Calculated properties

When amorphous Ge0.39Se0.27S0.22P0.12 is calculated with r²SCAN+rVV10 (remark: a learned potential made the glass), the cv (harmonic, 500 K) is 0.400 J/g·K and the cv (harmonic, 600 K) is 0.404 J/g·K.
We ran optPBE-vdW on rhombohedral Si5CSn4 in No. 160 (+1% biaxial strain in the (11-20) plane) and found that its density of states within about 0.2 eV of the Fermi energy is 0.081 states/eV per atom.
We ran r²SCAN on rhombohedral MnScCr2Se6 in No. 146 and found that its closest Cr–Se contact distance is 2.53 angstrom, its closest Mn–Se contact distance is 2.56 angstrom and its closest Sc–Se contact distance is 2.66 angstrom.
When orthorhombic Cu2HgSiSe2S2 in No. 42 is calculated with r²SCAN with spin–orbit coupling (remark: The undoped crystal's own electrons and holes change the coefficient by 10 μV/K or more up to 10¹⁸ per cm³ at 600 K and up to 10¹⁹ at 900 K, and the second set's often at heavier doping and lower temperature too. Those values, of which some even have their sign reversed, hang on the gap, and on giving electrons and holes the same relaxation time. r2SCAN usually makes a gap too narrow. HSE06 gives these bands a gap of 1.30 eV), the σaa/τ at zero doping and T = 300 K is 4.3e-05 ×10¹⁸ per Ω m s, the σaa/τ at zero doping and T = 600 K is 0.031 ×10¹⁸ per Ω m s, the σaa/τ at zero doping and T = 900 K is 0.39 ×10¹⁸ per Ω m s, the σb/τ (undoped, 300 K) is 6.6e-05 ×10¹⁸ per Ω m s, the σb/τ (undoped, 600 K) is 0.042 ×10¹⁸ per Ω m s and the σb/τ (undoped, 900 K) is 0.48 ×10¹⁸ per Ω m s.
When HfZrIn2 in P4/mmm is calculated with r²SCAN, the Hf 5d partial density of states at the Fermi level per eV per Hf atom is 0.90, the Zr 4d partial density of states at the Fermi level per eV per Zr atom is 0.83, the In 5s partial density of states at the Fermi level per eV per In atom is 0.023 and the In 5p partial density of states at the Fermi level per eV per In atom is 0.17.
We ran r²SCAN+U on double perovskite Ca2MnWO6 and found that its linear pressure coefficient of Eg is -42.4 meV/GPa, its calculated change in band gap per unit volumetric strain is 6.15 eV, its calculated derivative of the smallest direct gap with respect to ln V is 6.15 eV, its logarithmic derivative of the magnetic moment with respect to volume is 0.12 and its bulk modulus (K) is 145 GPa.
When cubic Ba2ZrSnO6 in No. 225 is calculated with PET-OMAD-S (machine-learned potential), the average volume per atom is 14 Å³ per atom.
When pyrite-type PtP2 in No. 205 is calculated with optB88-vdW, the bulk modulus is 168 GPa.
We ran r²SCAN on monoclinic Eu2AmTaO6 in No. 14 and found that its effective DOS Nv (T = 300 K) is 1e+21 per cm³ and its separation of the two highest valence bands in the VBM spin channel is 0.00 eV.
When a F-43m NiMnSb(110)/Pmc21 ScAlN2(010) [wurtzite (10-10)] stack is calculated with r²SCAN+rVV10 with HSE06 band edges (remark: this method failed a lab check: a barrier's change between two metals on one substrate), the electron injection barrier is 2.45 eV and the hole injection barrier is 1.76 eV.
When the (111) surface of BaSn2O3 in C2/c (ending in Sn over Ba) is calculated with r²SCAN, the calculated surface band gap is 1.37 eV.
We ran LDA on a (100)-oriented orthorhombic Au2Ag surface in No. 62 (8.7 Å film) (remark: doubtful) and found that its density of states within about 0.2 eV of the Fermi energy is 0.298 states/eV per atom.